First-principles data

LiB₃O₅ (space group P2₁) by r2SCAN → volume of the unit cell 130.3 Å³, number of formula units Z 2, volume per atom 7.240 Å³
Hg₂SO₄ (space group P2/c) by revPBE → volume of the unit cell (Z = 2) 297.4 Å³, volume per atom 21.24 Å³
BCT-ZnO by PET-OMAD-S (machine-learned potential) → volume of the unit cell 98.79 Å³, number of atoms in the cell 8
CsCl-type RuTi by SevenNet-l3i5 (machine-learned potential) → volume of the unit cell 29.34 Å³, number of formula units Z 1
Cu₅Pt (space group P2/m) by EAM (force field) → volume of the unit cell (Z = 1) 70.20 Å³
Al₂PdSr (space group Cmcm) by r2SCAN → volume of the unit cell 360.5 Å³, number of formula units Z 4, volume per atom 22.53 Å³
CsHN₂MoO₉ (space group P2₁/c) by PET-OMat-S (machine-learned potential) → volume of the unit cell 1019 Å³, number of atoms in the cell 56
ScFe4Si2 (space group Pnnm) by r2SCAN → volume of the unit cell (14 atoms) 184.5 Å³